At the r²SCAN+U level, SrCr(PO4)2 [C2/m] shows a bulk modulus B of 80 GPa.

According to r²SCAN+rVV10, Cd5Se4S [Imm2] has a bulk modulus B of 56 GPa.

At the r2SCAN level, Sr4AlTaO8 [Cmmm] shows a stiffness coefficient c11 of 254 GPa, a stiffness coefficient c12 of 90.2 GPa, a stiffness coefficient c13 of 65.7 GPa, a stiffness coefficient c22 of 247 GPa, a stiffness coefficient c23 of 88.4 GPa and a stiffness coefficient c33 of 254 GPa.

At the PBEsol level, WCoRu [Imm2] shows a lowest Γ-point phonon frequency excluding acoustic modes (imaginary reported as negative) of 104.2 cm-1.

According to r2SCAN, La3Ag3Al2 [Pmmm] has an E_form of -0.33 eV per atom.

At the r²SCAN+rVV10 level, WTe3O9 [P31c] shows an atomic volume of 13.8 Å3/atom.

At the BLYP+D3(BJ) level, Mg5HgO6 [Amm2] shows an electron effective mass of 0.33 m₀.

According to r2SCAN, RhPt3Ge2 [Pmc21] has a ⟨ε_2^inter⟩ (800–2500 nm) of 34.

According to r²SCAN+rVV10, Sr3UPu2P6 [C2/m] has a NN U–P separation of 2.77 Å, a NN Pu–P separation of 2.84 Å and a NN Sr–P separation of 3.08 Å.

At the HSE06+SOC level, mobile holes (h⁺) in BaP3 [P21/c] shows a Seebeck coefficient (1e+18 cm⁻³ doping, 300 K) of 629 μV K⁻¹, a Seebeck coefficient (1e+19 cm⁻³ doping, 300 K) of 432 μV K⁻¹, a Seebeck coefficient (1e+20 cm⁻³ doping, 300 K) of 249 μV K⁻¹ and a Seebeck coefficient (1e+21 cm⁻³ doping, 300 K) of 94 μV K⁻¹.

At the r²SCAN+D4 level, BeCdSe2 [P-4m2] (on the lattice of BeZnSe2) shows a lowest Γ-point phonon frequency excluding acoustic modes (imaginary reported as negative) of 67.85 cm-1, an average ε_∞ of 6.230, a directionally averaged long-wavelength refractive index of 2.496 and a birefringence n_∥ − n_⊥ relative to the optic axis of 0.030.

At the r²SCAN+U level, NbVO4 [P21/c] shows a density of states effective mass for electrons of 11 m₀, a conduction band effective density of states N_c at 300 K of 9.2e+20 cm⁻³, a separation between the lowest conduction band and the next one of the same spin of 0.00 eV, a hole eff. mass of 14 m₀, a density of states effective mass of holes of 13 m₀ and a 300 K effective density of valence-band states N_V of 1.2e+21 cm⁻³.

According to r²SCAN+rVV10, Sc2S3 [P-3m1] (at 600 K) has a 50% thermal conductivity accumulation frequency at 100 nm grain size of 81 cm-1 and a 90% thermal conductivity accumulation frequency at 100 nm grain size of 185 cm-1.

According to r2SCAN, Ca8RhAg2 [C2/m] has an ε_2^inter(0.5 eV) of 64, an ε_2^inter(0.75 eV) of 38, an ε_2^inter(1 eV) of 26, an ε_2^inter(1.25 eV) of 17, an ε_2^inter(1.5 eV) of 12 and an ε_2^inter(2 eV) of 6.5.

At the PBEsol+DMFT at 600 K with U = 4.2 eV, J = 0.1 eV and a fixed double counting, paramagnetic level, OsTcTe4 [P21/c] (u: 4.2, j: 0.1, double counting: fixed, kelvin: 600) shows a DMFT gap in the paramagnetic phase of 0.0 eV, a DMFT mass enhancement of 1.40, a coefficient of the T-linear electronic heat capacity per formula unit in DMFT of 29.7 mJ/(mol K²), a maximum persistent local magnetic moment along one axis in the paramagnetic state (DMFT) of 0.50 μB and a maximum DMFT instantaneous local moment √⟨m_z²⟩ of 1.60 μB.

According to r2SCAN, La6CoIrIn2 [I4/mmm] has a free-carrier plasma energy without interband screening of 3.13 eV, a minimum unscreened plasma energy over polarizations of 2.73 eV, a lowest-energy plasmon of 10.82 eV, a LSPR quality factor −ε′/ε″ (λ = 633 nm) of 0.09, an absorptance averaged over the solar spectrum in the opaque limit of 42 % and a visible transmittance T_vis at a film thickness of 10 nm of 27 %.

At the r2SCAN level, Ti3Te2Se2 [C2/m] shows a net spin moment of 0.14 Bohr magnetons per atom.

According to r2SCAN, LiH2C5O4 [P-1] has a hole effective mass at 14° from the normal to the bc plane of 4.2 m₀, a hole effective mass at 13° from [01−1] of 7.6 m₀ and a hole effective mass at 12° from [011] of 31 m₀.

At the r²SCAN shifted to the HSE06 gap+SOC level, BiAuSeS [R3m] shows a static index of refraction (electronic only) of 3.24, an ion-clamped dielectric constant of 10.5, a refractive index at 589 nm of 4.19, a long-wavelength birefringence of 0.223, a Δn at 589 nm of 0.354 and a photon energy at which the direct absorption coefficient reaches 1 μm⁻¹ of 1.49 eV.

According to rSCAN, In2Al4As5Sb [P3m1] (+1% biaxial strain in the (0001) plane) has a directional harmonic mean hole mass ⟨1/m_h*⟩⁻¹ of 0.255 m₀, a strain energy E_s of 2.237 meV per atom and a ⟨σ_∥⟩ (tension positive) of 1.411 GPa.

At the r²SCAN+rVV10 level, NiSiSe3 [C2/m] (at 600 K) shows a 50% thermal conductivity accumulation frequency of 66 cm-1 and a 90% thermal conductivity accumulation frequency of 138 cm-1.

According to r²SCAN+SOC, electron transport in Ca(NH2)2 [P21/c] has a Seebeck coefficient (1e+18 cm⁻³ doping, 300 K) of -397 μV K⁻¹, a Seebeck coefficient (1e+19 cm⁻³ doping, 300 K) of -207 μV K⁻¹ and a Seebeck coefficient (1e+20 cm⁻³ doping, 300 K) of -65 μV K⁻¹.

According to r2SCAN, MnFeRhSi [F-43m] has a 400–700 nm absorption cross section per volume of a sphere in water in the small-particle limit of 11 μm²/μm³ and a 700–1350 nm absorption cross section per volume of a sphere in water in the small-particle limit of 5.1 μm²/μm³.

At the r²SCAN+U level, NaNp2Cl8 [C2/m] shows a net spin moment of 0.64 Bohr magnetons per atom.

At the r²SCAN with HSE06 band edges level, HoAsO4 [I41/amd] (remark: only lower bounds) shows a Fermi-level limit for hole doping measured upward from the top of the valence band of 1.14 eV and an n-type Fermi-level limit below the conduction band edge of 0.56 eV.

According to r²SCAN+rVV10, Cs2NaInBi2 [Ibam] has an atomic volume of 40.5 Å3/atom.

According to HSE06, LaAl3O6 [C2/c] has an ion-clamped dielectric constant of 2.97, a refractive index (RI) of 1.72, a Δn of 0.068, a sub-gap reflectivity R of 0.070 and an α_el of 12.3 Å³ per formula unit.

According to r2SCAN, Nd4O4Se3 [Amm2] (at 300 K) has a 50% thermal conductivity accumulation frequency at 100 nm grain size of 72 cm-1 and a 90% thermal conductivity accumulation frequency at 100 nm grain size of 343 cm-1.

According to r²SCAN+rVV10 shifted to the HSE06 gap, Cs3Sr2PbBr9 [P-3m1] has a photon energy at which the direct absorption coefficient reaches 1 μm⁻¹ of 5.01 eV, a calculated absorption onset relative to the band gap of 0.17 eV, a photon energy at which the direct absorption coefficient reaches 10 μm⁻¹ of 5.15 eV, an absorption coefficient at 589 nm from direct transitions of 0.00 per μm and a theoretical maximum power conversion efficiency of a 0.5 μm thick solar cell from direct absorption of 0.0 %.

According to r2SCAN, VCuSn2 [P4/nmm] has a mean Bader charge on vanadium atoms of 0.86 e, a mean Bader charge on copper atoms of -0.30 e and a mean Bader charge on tin atoms of -0.28 e.

At the r²SCAN+rVV10 level, a-S0.5Sb0.33Se0.1Ge0.07 (remark: a learned potential made the glass; its conductivities tend to be high) shows a κ_min (Cahill-Pohl, 300 K) of 0.31 W/(m·K), a high-temperature limit of the Cahill-Pohl minimum thermal conductivity of 0.32 W/(m·K), a speed of sound (longitudinal) of 2.52 km/s and a transverse acoustic velocity of 1.40 km/s.

At the r²SCAN+U level, Pb2VOF6 [C2/c] shows a density of states effective mass for electrons of 5.5 m₀, a conduction band effective density of states N_c at 300 K of 3.3e+20 cm⁻³, a separation between the lowest conduction band and the next one of the same spin of 0.00 eV, a spin splitting between the conduction band edges of 0.73 eV, a hole eff. mass of 19 m₀ and a density of states effective mass of holes of 7.8 m₀.